* B5P3As2 (R3m): PBEsol volume of the unit cell (hexagonal axes) 371.1 Å³, number of atoms in the cell 30, volume per atom 12.37 Å³
* Ti4GaAlN2 (P-6m2): OFR2 volume of the unit cell (8 atoms) 102.7 Å³
* Cu2ZrBr6 (C2): r2SCAN+rVV10 volume of the unit cell (18 atoms) 476.3 Å³
* Y3Ru4Ge13 (Pm-3n): r2SCAN volume of the unit cell 728.0 Å³, number of atoms in the cell 40
* cesium tetrachlorogallate (CsGaCl4) (I-4): optB86b-vdW volume of the unit cell (Z = 2) 356.6 Å³, volume per atom 29.72 Å³
* Y7ScO12 (Pm): PBEsol volume of the unit cell 246.8 Å³, number of formula units Z 1
* PtBe2 (Fm-3m): r2SCAN volume of the unit cell 151.3 Å³, number of formula units Z 4, volume per atom 12.61 Å³
* Nb3Zr3VBi2 (P-62m): r2SCAN+SOC volume of the unit cell 188.0 Å³, number of atoms in the cell 9
* Sc4Ag3Ga (Im-3m): r2SCAN volume of the unit cell 314.7 Å³, number of atoms in the cell 16
* Pt6AuIn (P4/mmm): r2SCAN volume of the unit cell 127.8 Å³, number of atoms in the cell 8
* Mn3TeO8 (Cmc21): r2SCAN+U volume of the unit cell 552.5 Å³, number of formula units Z 4
* YTiF6 (Fm-3m): r2SCAN volume of the unit cell (32 atoms) 567.3 Å³, volume per atom 17.73 Å³
* Ti3Cu4Al2 (P-3m1): r2SCAN volume of the unit cell 125.2 Å³, number of formula units Z 1
* Cs4In3AlSi2P8 (P21212): r2SCAN+rVV10 volume of the unit cell (36 atoms) 998.3 Å³, volume per atom 27.73 Å³
* Ru2CoNi2Si10 (R3m): PBEsol volume of the unit cell (hexagonal axes) 610.9 Å³, number of atoms in the cell 45
* SrIn2Po4 (Cccm): r2SCAN volume of the unit cell 1100 Å³, number of formula units Z 4
* GaBr2I (C2/m): rVV10 volume of the unit cell (16 atoms) 587.1 Å³, volume per atom 36.69 Å³
* Er2SmFe2In4 (P-1): PBE volume of the unit cell (18 atoms) 401.9 Å³
* MoPtZn (P4mm): MS1 volume of the unit cell 87.48 Å³, number of formula units Z 2
* diarsenic trioxide (As2O3) (P-3m1): PBE volume of the unit cell (5 atoms) 59.52 Å³, volume per atom 11.90 Å³
* ZrPd4Pt4 (Cm): HSE06 volume of the unit cell 277.9 Å³, number of formula units Z 2, volume per atom 15.44 Å³
* zirconium mononitride (ZrN) (P63/mmc): r2SCAN volume of the unit cell 48.24 Å³, number of formula units Z 2
* Nb3Ru4Cu (I4/mmm): HISS volume of the unit cell 236.4 Å³, number of atoms in the cell 16
* Sr3Ga (Fm-3m): r2SCAN volume of the unit cell 604.3 Å³, number of formula units Z 4
* Mg2Ga2Sn3 (P-1): PBEsol volume of the unit cell (Z = 1) 162.8 Å³, volume per atom 23.25 Å³
* Sc2ZrC2Bi2 (R-3m): r2SCAN+D4 volume of the unit cell (hexagonal axes, Z = 3) 419.8 Å³, volume per atom 19.99 Å³
* B2 ruthenium aluminide (Pm-3m): PET-OMat-S (machine-learned potential) volume of the unit cell 27.14 Å³, number of atoms in the cell 2
* Fr4ClBr3 (Pm-3m): r2SCAN volume of the unit cell 405.6 Å³, number of formula units Z 1, volume per atom 50.70 Å³
* YRhTiO5 (Cmc21): r2SCAN volume of the unit cell (Z = 4) 415.7 Å³
* TiCu4 (I4/m): r2SCAN volume of the unit cell 123.6 Å³, number of atoms in the cell 10
* GeSn3Si2N8 (Pm): PBEsol volume of the unit cell 191.9 Å³, number of atoms in the cell 14, volume per atom 13.71 Å³
* CaLaAl2O6 (Fm-3m): MACE-MPA-0 (machine-learned potential) volume of the unit cell (Z = 4) 436.2 Å³